Computed values

| compound | symmetry | method | zz component of the Cl electric-field-gradient tensor in its principal axis system [×10²¹ V/m²] | ηQ(Cl) | Cl quadrupolar coupling constant CQ (absolute value) [MHz] | highest zero-field quadrupole resonance frequency of the Cl nuclei [MHz] |
|---|---|---|---|---|---|---|
| rhombohedral Pt2Te4Cl | R-3m, #166 | r2SCAN+rVV10 | 6.67 | 0.00 | 13.2 | 6.59 |